Simulation summary

Within r2SCAN, BaMg2InSi (space group I4mm) is found to have a principal EFG component Vzz at the Si site of 2.45 ×10²¹ V/m² and a Si-site field-gradient asymmetry parameter of 0.00.
Within r2SCAN, MgZr₂Al₂ (space group P4/mbm) is found to have a principal EFG component Vzz at the Mg site of 0.73 ×10²¹ V/m², a Mg-site field-gradient asymmetry parameter of 0.00, an unsigned quadrupole coupling constant (QCC) of Mg of 3.50 MHz, a maximum magnesium nuclear quadrupole resonance (NQR) frequency of 1.05 MHz, a principal EFG component Vzz at the Zr site of 8.21 ×10²¹ V/m² and a Zr-site field-gradient asymmetry parameter of 0.20.
Within r2SCAN, Fe₃Pd₁₂Ga (space group P4/mmm) is found to have a principal EFG component Vzz at the Ga site of -0.13 ×10²¹ V/m², a Ga-site field-gradient asymmetry parameter of 0.00, an unsigned quadrupole coupling constant (QCC) of Ga of 0.552 MHz and a maximum gallium nuclear quadrupole resonance (NQR) frequency of 0.276 MHz.
Within r2SCAN, Ni₃Au₂Al₂ (space group R3̄m) is found to have a principal EFG component Vzz at the Al site of 2.27 ×10²¹ V/m², an Al-site field-gradient asymmetry parameter of 0.00, an unsigned quadrupole coupling constant (QCC) of Al of 8.06 MHz and a maximum aluminum nuclear quadrupole resonance (NQR) frequency of 2.42 MHz.
Within r2SCAN, RuRh₂IrGa₄ (space group R3̄m) is found to have a principal EFG component Vzz at the Ru site of -1.31 ×10²¹ V/m², a Ru-site field-gradient asymmetry parameter of 0.00, an unsigned quadrupole coupling constant (QCC) of Ru of 14.6 MHz, a maximum ruthenium nuclear quadrupole resonance (NQR) frequency of 4.37 MHz and a principal EFG component Vzz at the Rh site of -0.01 ×10²¹ V/m².
Within r2SCAN, TiNb14In (space group P4/mmm) is found to have a principal EFG component Vzz at the Ti site of -0.84 ×10²¹ V/m², a Ti-site field-gradient asymmetry parameter of 0.00, an unsigned quadrupole coupling constant (QCC) of Ti of 5.01 MHz, a maximum titanium nuclear quadrupole resonance (NQR) frequency of 1.07 MHz, a principal EFG component Vzz at the In site of -0.97 ×10²¹ V/m² and an In-site field-gradient asymmetry parameter of 0.00.
La₂Ru₂Sn₂N (space group C2/m) was studied in r2SCAN, where its principal EFG component Vzz at the La site equals 8.91 ×10²¹ V/m², its La-site field-gradient asymmetry parameter equals 0.20, its unsigned quadrupole coupling constant (QCC) of La equals 44.4 MHz, its maximum lanthanum nuclear quadrupole resonance (NQR) frequency equals 9.47 MHz, its principal EFG component Vzz at the Ru site equals 1.99 ×10²¹ V/m² and its Ru-site field-gradient asymmetry parameter equals 0.21.
La₂AuZn (space group Pmma) was studied in r2SCAN, where its principal EFG component Vzz at the Zn site equals -0.45 ×10²¹ V/m², its Zn-site field-gradient asymmetry parameter equals 0.89, its unsigned quadrupole coupling constant (QCC) of Zn equals 1.32 MHz and its maximum zinc nuclear quadrupole resonance (NQR) frequency equals 0.355 MHz.
Within r2SCAN, CsPb(CO₃)₂ (space group C2/c) is found to have a principal EFG component Vzz at the Cs site of 7.78 ×10²¹ V/m², a Cs-site field-gradient asymmetry parameter of 0.26, an unsigned quadrupole coupling constant (QCC) of Cs of 0.645 MHz, a maximum cesium nuclear quadrupole resonance (NQR) frequency of 0.137 MHz, a principal EFG component Vzz at the Pb site of -6.62 ×10²¹ V/m² and a Pb-site field-gradient asymmetry parameter of 0.32.
La₃NiBi (space group Pnma) was studied in r2SCAN+rVV10, where its principal EFG component Vzz at the Ni site equals 19.4 ×10²¹ V/m², its Ni-site field-gradient asymmetry parameter equals 0.19, its unsigned quadrupole coupling constant (QCC) of Ni equals 76.0 MHz, its maximum nickel nuclear quadrupole resonance (NQR) frequency equals 38.2 MHz, its principal EFG component Vzz at the Bi site equals -8.98 ×10²¹ V/m² and its Bi-site field-gradient asymmetry parameter equals 0.76.
Sr5Au2Ge2 (space group Cmce) was studied in r2SCAN, where its principal EFG component Vzz at the Ge site equals 9.66 ×10²¹ V/m², its Ge-site field-gradient asymmetry parameter equals 0.61, its unsigned quadrupole coupling constant (QCC) of Ge equals 45.8 MHz and its maximum germanium nuclear quadrupole resonance (NQR) frequency equals 7.40 MHz.
Ti₆NiC₄ (space group Cmcm) was studied in r2SCAN, where its principal EFG component Vzz at the Ni site equals -7.07 ×10²¹ V/m², its Ni-site field-gradient asymmetry parameter equals 0.06, its unsigned quadrupole coupling constant (QCC) of Ni equals 27.7 MHz and its maximum nickel nuclear quadrupole resonance (NQR) frequency equals 13.9 MHz.